{"formula": "orthorhombic CaInBi", "sg": "Cmcm, no. 63", "xc": "r2SCAN+rVV10", "reflectance (450 nm) [%]": 56, "reflectance (550 nm) [%]": 51, "reflectance (633 nm) [%]": 45, "reflectance (650 nm) [%]": 45}
{"formula": "hexagonal CuZn5", "sg": "P-62m, no. 189", "xc": "r2SCAN", "reflectance (450 nm) [%]": 75, "reflectance (550 nm) [%]": 69, "reflectance (633 nm) [%]": 65, "reflectance (650 nm) [%]": 63}